Simulation summary

| formula | space group | functional | mean distance from Te to its 2 nearest neighbours [Å] |
|---|---|---|---|
| CsAuTe3 | C2/c | r2SCAN | 2.746 |